Simulation summary

Formula & Symmetry & System & Theory & Result \\
\hline
Ti2AlC MAX phase & - & - & r2SCAN meta-GGA & vibrational contribution to the entropy at 50 K 1.6 J/(mol K); vibrational contribution to the entropy at 100 K 12.4 J/(mol K); vibrational contribution to the entropy at 200 K 43.6 J/(mol K); vibrational contribution to the entropy at 298 K 71.6 J/(mol K); vibrational contribution to the entropy at 600 K 132.0 J/(mol K); vibrational contribution to the entropy at 1000 K 180.8 J/(mol K) \\
CoCrP2 & Pmc21 & (010) surface, 11.5 Å film & PBEsol+DMFT & Sommerfeld coefficient γ 19.744 mJ/(mol K²) \\
IrPdB & P2_1/m & - & r2SCAN meta-GGA & energy above hull (E_hull) 29 meV atom⁻¹; E_coh per atom 6.08 eV atom⁻¹; density of states at the Fermi level 0.32 per eV per atom; bare Sommerfeld coefficient 2.25 mJ/(mol K²); mass per unit volume 13.66 g/cm³; ΔHf (incl. SOC) -0.264 eV atom⁻¹ \\
ordered Ag2Te0.5Se2.5 & I4/m & - & r2SCAN meta-GGA & energy above hull (E_hull) 17 meV atom⁻¹; E_coh per atom 2.72 eV atom⁻¹; density of states at the Fermi level 0.45 per eV per atom; bare Sommerfeld coefficient 5.35 mJ/(mol K²); mass per unit volume 7.24 g/cm³; ΔHf (incl. SOC) -0.073 eV atom⁻¹ \\
Ti3Cu4Ge2 & P-62m & - & r2SCAN meta-GGA & energy above hull (E_hull) 34 meV atom⁻¹; E_coh per atom 4.53 eV atom⁻¹; density of states at the Fermi level 0.47 per eV per atom; bare Sommerfeld coefficient 10.08 mJ/(mol K²); mass per unit volume 7.16 g/cm³ \\
Ti3Rh2In3 & P-62m & temperature: 300 & self-consistent phonons (a learned potential corrected by r²SCAN, on DFT's structure as the potential relaxed it when warm) & vibrational entropy at 300 K by SCPH in a potential corrected to r2SCAN 276.8 J/(mol K); SCPH stabilisation temperature with a machine-learned force field corrected to the r2SCAN level 0.0 K; lattice anharmonicity σ at 300 K (SCPH with an r²SCAN-corrected force field, zero-point effects omitted) 0.18 \\
Ru4Si3 & Pnma & - & r2SCAN meta-GGA & energy above hull (E_hull) 11 meV atom⁻¹; E_coh per atom 6.15 eV atom⁻¹; density of states at the Fermi level 0.39 per eV per atom; bare Sommerfeld coefficient 6.44 mJ/(mol K²); mass per unit volume 9.13 g/cm³ \\
YCuGa2 & Cmmm & - & r2SCAN meta-GGA & energy above hull (E_hull) 10 meV atom⁻¹; E_coh per atom 4.01 eV atom⁻¹; density of states at the Fermi level 0.45 per eV per atom; bare Sommerfeld coefficient 4.24 mJ/(mol K²); mass per unit volume 6.63 g/cm³ \\
MnPdPtIn & I-4m2 & - & r2SCAN meta-GGA & energy above hull (E_hull) 59 meV atom⁻¹; E_coh per atom 4.46 eV atom⁻¹; density of states at the Fermi level 0.36 per eV per atom; bare Sommerfeld coefficient 3.40 mJ/(mol K²); mass per unit volume 12.03 g/cm³; ΔHf (incl. SOC) -0.589 eV atom⁻¹ \\
Mg8Pd & I4/mmm & - & r2SCAN meta-GGA & energy above hull (E_hull) 47 meV atom⁻¹; E_coh per atom 2.12 eV atom⁻¹; density of states at the Fermi level 0.30 per eV per atom; bare Sommerfeld coefficient 6.30 mJ/(mol K²); mass per unit volume 2.70 g/cm³ \\
Ca2Pd3AgAs4 & P-4m2 & - & r2SCAN meta-GGA & energy above hull (E_hull) 59 meV atom⁻¹; E_coh per atom 3.78 eV atom⁻¹; density of states at the Fermi level 0.27 per eV per atom; bare Sommerfeld coefficient 6.4 mJ/(mol K²); mass per unit volume 6.84 g/cm³ \\
NiAlO4 & Pmmm & - & PBEsol+DMFT & Sommerfeld coefficient γ 9.240 mJ/(mol K²) \\